Calculated properties

With DFT (r2SCAN), we obtain for BaCaMgP2 (Cmc2_1) a refractive index for light polarized along the a axis of 2.737, an index of refraction for b-polarized light of 2.755 and an index of refraction for c-polarized light of 2.720.
Calculations on Si0.67Ba0.33O1.67 glass with r2SCAN+rVV10 (remark: a learned potential made the glass; this method failed its lab check; its conductivities tend to be low) yield a κ_AF(600 K) of 0.651 W/mK.
Calculations on Nb on Mo's site in TmMoO4F (C2/m) with r2SCAN with HSE06 band edges (remark: further charges may be stable) yield a photoluminescence linewidth at 300 K for recombination of a conduction-band electron with the defect in charge state 0 of 0.64 eV.
With DFT (r2SCAN), we obtain for ZnGa7 (Fm-3m) a modulus of rigidity of 6.0 GPa, a Young's modulus of elasticity of 17.3 GPa, a Poisson ratio (ν) of 0.45, a calculated density of 6.61 g/cm^3, a bulk modulus under hydrostatic loading of 60.3 GPa and an elastic anisotropy (universal index) of 0.42.
With hybrid DFT (HSE06), we obtain for Y3Al2InN6 (C2/m) a lowest Γ-point phonon frequency excluding acoustic modes (imaginary reported as negative) of -317.8 cm⁻¹.
With DFT (PBEsol), we obtain for AgCNS (Pnnm) (ε_biax = -1.5% in the (001) plane) an elastic strain energy of 0.769 meV per atom and a mean biaxial stress (tension positive) of -0.422 GPa.
With B3LYP, we obtain for K2Sb2TeSe3 (P1) a calculated band gap of 2.2 eV.
With hybrid DFT (HSE06), we obtain for Fe10O9F11 (Pm) a calculated smallest valence-to-conduction band separation at the same k-point of 1.75 eV.
With DFT (r2SCAN), we obtain for the Nb 3d photoelectron line of monoclinic LaNbO4 (reference: niobium, in space group 229) a binding energy below the valence band edge of 204.29 eV, a XPS chemical shift of 1.99 eV, an initial-state contribution to the binding energy shift of 0.02 eV and a final-state contribution to the core-level shift of 1.97 eV.
With r2SCAN+rVV10, we obtain for a cubic CsPbCl3(100)/cubic NaBr(100) stack a work of separation per unit area of 0.352 J m-2, a shortest interatomic distance across the interface of 2.90 angstrom and an interfacial dipole of -0.0304 eV.
With DFT (LDA), we obtain for RbCdYBr6 (P312) a calculated band gap of 3.1 eV.
With r2SCAN with HSE06 band edges, we obtain for Mg on Sm's site in rhombohedral SmOF (remark: further charges may be stable) a ZPL (e⁻ capture at q = 0) of 4.82 eV, a Franck-Condon shift d_FC for capture of an electron by a center of charge 0 of 1.69 eV, an average phonon energy for electron capture in charge state 0 of 47 meV, a lower-bound Huang-Rhys factor for capture of an electron by the defect with charge 0 of 36.2, a classical CC-diagram barrier to nonradiative electron trapping by a defect of charge 0 of 1.44 eV and a vertical emission energy for radiative electron capture by the 0 state of 3.13 eV.
With DFT (r2SCAN), we obtain for LaPtGe (I4_1md) an intrinsic resistivity at 300 K of 120 uOhm cm.
Calculations on Y3Rh3Ga8 (Immm) with DFT (r2SCAN) yield a bulk modulus B of 105 GPa.
Calculations on LaZn12Al (Fm-3c) with DFT (LDA) yield a mean atomic volume of 15 A^3/atom.
With r2SCAN+D3(BJ), we obtain for Hf2Ta2Te3SSe4 (Cm) an enthalpy of formation of -1.0 eV/atom.
With DFT (r2SCAN), we obtain for Hf4PdGa (P4/mcc) a N(E_F) including spin-orbit coupling of 0.67 per eV per atom.
With DFT (r2SCAN), we obtain for Sc5SiSe4 (I4/m) a density of states within about 0.4 eV of the Fermi energy of 0.465 states/eV per atom, a G_H of 52.35 GPa, a VRH Young's modulus of 129.8 GPa, a C11 of 164.8 GPa, a C12 of 47.33 GPa and a C13 of 30.06 GPa.
Calculations on CsKGeTeS2 (C2/m) with r2SCAN+rVV10 yield a zz component of the Te electric-field-gradient tensor in its principal axis system of 66.7 ×10²¹ V/m² and a (V_xx − V_yy)/V_zz at the Te site of 0.08.
With r2SCAN+rVV10, we obtain for amorphous Si43C36H21 at 2.448 g/cm³ (remark: a learned potential made the glass) a Cahill–Pohl κ_min at 300 K of 1.6 W/mK, a high-temperature limit of the Cahill-Pohl minimum thermal conductivity of 2.3 W/mK, a v_L of 9.06 km/s and a transverse sound velocity of 5.65 km/s.
With DFT (r2SCAN), we obtain for Ga2Ti7O6 (C2/m) a mean atomic volume of 12 A^3/atom.
With r2SCAN+rVV10, we obtain for K2GeSe4 (P2_1/c) a Pugh ratio (K/G) of 2.45, a longitudinal elastic wave velocity (v_l) of 2.77 km/s, a transverse speed of sound of 1.42 km/s, a Debye sound velocity v_D of 1.59 km/s, a T_Debye of 153 K and a glass limit of κ_lat of 0.33 W/mK.
Calculations on the (101) face of Sc6C2Bi3 (I4/mmm) (4.3 Å thick film) with hybrid DFT (HSE06) yield a work function Φ of 2.8 eV.
Calculations on an orthorhombic LaOS(110)/hexagonal MoTe2(0001) stack with r2SCAN+rVV10 with HSE06 band edges yield a valence-band offset (LaOS minus MoTe2) of 0.869 eV and a conduction-band offset (LaOS minus MoTe2) of 2.17 eV.
Calculations on Heusler NbRu2Al (ε_biax = +1.5% in the (001) plane) with DFT (PBEsol) yield a density of states within about 0.2 eV of the Fermi energy of 0.078 states/eV per atom, an elastic strain energy of 9.214 meV per atom and a mean biaxial stress (tension positive) of 6.776 GPa.
Calculations on calcite-type MnCO3 with revPBE+D3 (remark: D3 may have made this false; in its own antiferromagnetic order) yield a total magnetic moment per atom of 0.0 μB/atom.
Calculations on Ag2MgF4 (Cmmm) with DFT (r2SCAN) yield an elastic stiffness constant C11 of 79.0 GPa, an elastic stiffness constant C12 of 52.6 GPa, an elastic stiffness constant C13 of 44.6 GPa, an elastic stiffness constant C22 of 81.4 GPa, an elastic stiffness constant C23 of 34.2 GPa and an elastic stiffness constant C33 of 95.7 GPa.
Calculations on orthorhombic antiperovskite Ba3GeO (temperature: 300 K) with r2SCAN+rVV10 yield a phonon frequency below which 50% of the heat is carried of 33 cm⁻¹ and a phonon frequency below which 90% of the heat is carried of 211 cm⁻¹.
Calculations on Bi4InTe7 (P-3m1) with r2SCAN+rVV10 yield a zz component of the In electric-field-gradient tensor in its principal axis system of 0.28 ×10²¹ V/m², a (V_xx − V_yy)/V_zz at the In site of 0.00, a size of the In NMR quadrupolar coupling C_Q of 5.21 MHz and a highest In NQR frequency of 0.868 MHz.
Calculations on the (2-1-16) face of NdMg2SbO6 (R-3) with DFT (r2SCAN) (remark: 4f levels left out) yield a surface ionization potential (IP) of 5.4 eV.
Calculations on electrons in Sc2Te3 (R-3) with r2SCAN with spin–orbit coupling (remark: The undoped crystal's own electrons and holes change the coefficient by 10 μV/K or more up to 10¹⁹ per cm³ at 300 K, up to 10²⁰ at 600 K and up to 10²⁰ at 900 K, and the second set's often at heavier doping and lower temperature too. Those values, of which some even have their sign reversed, hang on the gap, and on giving electrons and holes the same relaxation time. r2SCAN usually makes a gap too narrow. HSE06 gives these bands a gap of 0.56 eV) yield a Seebeck coefficient S at T = 300 K and doping concentration 1e+18 cm⁻³ of -139 uV/K, a Seebeck coefficient S at T = 300 K and doping concentration 1e+19 cm⁻³ of -458 uV/K, a Seebeck coefficient S at T = 300 K and doping concentration 1e+20 cm⁻³ of -273 uV/K and a Seebeck coefficient S at T = 300 K and doping concentration 1e+21 cm⁻³ of -77 uV/K.
Calculations on MgCuPdZn (F-43m) with MACE-MPA-0 (machine-learned potential) yield a bulk modulus B of 93 GPa.